{"formula": "intermetallic HfFeIrTl", "sg": "#216", "xc": "DFT-HSE06", "unit-cell volume [Å³]": 262.0, "number of atoms in the cell": 16}
{"formula": "rubidium manganese oxide Rb6MnO4", "sg": "#186", "xc": "DFT-PBEsol", "remark": "not the ground state", "unit-cell volume [Å³]": 474.4, "number of formula units Z": 2, "volume per atom [Å³]": 21.56}